First-principles data

Q: What does r2SCAN with spin–orbit coupling give for Rb2KCaCl5 (rubidium potassium calcium chloride) (space group Immm)?
A: The valence spin splitting is 0.00 meV, the valence spin splitting coefficient α is 0.00 eV Å, the conduction spin splitting is 0.00 meV and the conduction spin splitting coefficient α is 0.00 eV Å.

Q: What does r2SCAN+rVV10 give for amorphous Ge26As28Te18Se28 (at.%) (remark: a learned potential made the glass; this method failed its lab check; its conductivities tend to be low)?
A: The Allen-Feldman thermal conductivity (600 K) is 0.148 W/(m K).

Q: What does r²SCAN give for La2Pd3AuAs4 (lanthanum palladium gold arsenide) (space group P-4m2)?
A: The density is 9.01 g/cm³.

Q: What does r²SCAN give for Na4P2S6 (space group C2/m)?
A: The mean electron mass is 0.67 m_e.

Q: What does r²SCAN give for V3C (vanadium carbide) (space group Cmcm)?
A: The states at the Fermi level is 0.46 per eV per atom.

Q: What does HSE give for Br5Cs2FPa (space group I4mm)?
A: The theoretical least direct gap is 3.32 eV.

Q: What does r²SCAN give for CsGdO2 (cesium gadolinium oxide) (space group R-3m)?
A: The largest spin moment within a sphere is 6.87 μB.

Task: estimate the r²SCAN result for MgCrO4 (magnesium chromium oxide) (space group Cmcm) (temperature: 600 K).
Answer: median free path (heat carriers) 9.4 nm, median speed (heat carriers) 3.3 km/s and median lifetime (heat carriers) 2.9 ps